DFT results

compound  space group  method  result
TaAs2  P4/nmm  WC  cell volume V 105.0 Å³; number of atoms in the cell 6; volume per atom 17.51 Å³
beta-GaS  P63/mmc  rev-vdW-DF2  volume of the conventional unit cell (8 atoms) 173.2 Å³
TaAsSi  P3212  GGA-PBEsol  volume of the conventional unit cell (9 atoms) 137.9 Å³; volume per atom 15.32 Å³
Ti5MoAl2  Amm2  r²SCAN  unit cell volume 260.8 Å³; number of formula units Z 2; volume per atom 16.30 Å³
ZrNi2Si5  I4/mmm  r²SCAN  unit cell volume (Z = 2) 218.9 Å³; volume per atom 13.68 Å³
CaSO2  Aea2  GGA-PBEsol  cell volume V 222.3 Å³; number of atoms in the cell 16; volume per atom 13.90 Å³
PbTi2O6  P-31m  r²SCAN  unit cell volume 102.8 Å³; number of atoms in the cell 9; volume per atom 11.42 Å³
YMo4N5  Pmc21  r²SCAN  unit cell volume 968.8 Å³; number of formula units Z 8
TaMo  Cmmm  GGA-PBEsol  cell volume V 65.26 Å³; number of atoms in the cell 4
ZrTi2N3  C2/m  r²SCAN  volume of the conventional unit cell (Z = 4) 249.4 Å³; volume per atom 10.39 Å³
PbCdSn2Se4  Pmmm  N12  cell volume V 209.9 Å³; number of formula units Z 1
Mg2Hg4Te3Se3  P1  PET-OMat-S (machine-learned potential)  cell volume (12 atoms) 392.5 Å³; volume per atom 32.71 Å³
SrPt2In2  P21/m  SevenNet-0 (machine-learned potential)  conventional cell volume (10 atoms) 242.0 Å³
Hg4TeSe3  I-42m  r2SCANh  cell volume V 490.7 Å³; number of formula units Z 2
MgPdAgIn  F-43m  MACE-MPA-0 (machine-learned potential)  unit-cell volume (16 atoms) 287.9 Å³
Rb2CuAuBr6  P21/c  HSEsol  volume of the conventional unit cell 639.0 Å³; number of atoms in the cell 20
Mn2Ni4GaGe  P4/mmm  r²SCAN  volume of the conventional unit cell (8 atoms) 95.76 Å³; volume per atom 11.97 Å³
NaCl-type NaI  -  GGA-PBEsol  unit cell volume (8 atoms) 264.2 Å³
NbTa2Mo  Fm-3m  r²SCAN  unit cell volume 276.1 Å³; number of atoms in the cell 16
Sm2SbVO7  Imma  PBE+U  cell volume V (Z = 4) 574.6 Å³; volume per atom 13.06 Å³
MgAl2PbO6  P4/mmm  MACE-MPA-0 (machine-learned potential)  volume of the unit cell (Z = 1) 107.5 Å³
Ba4Fe4O11  P1  r²SCAN  cell volume (57 atoms) 786.0 Å³; volume per atom 13.79 Å³
Cd2HgSeTe2  I-4m2  GGA-PBEsol  unit cell volume 388.4 Å³; number of atoms in the cell 12
Ca2Ga4SnGe  Cmmm  vdW-DF2  conventional cell volume 397.6 Å³; number of atoms in the cell 16